Calculated properties

When SnAlAuSe₄ [P1] is calculated with AM05 (remark: doubtful: it includes the strain energy of another functional's geometry), the ΔE relative to the I4̄ configuration is 24.51 meV per atom. We ran r2SCAN with HSE06 band edges on Li_{Zn} in 8H-zinc(II) sulfide (site 2b at 1/3 2/3 0.12, in the growth that favours it most) (remark: further charges may be stable) and found that its formation energy at the VBM for charge state +1 is 1.38 eV, its formation energy at the VBM for charge state 0 is 1.10 eV and its formation energy at the VBM for charge state -1 is 1.53 eV.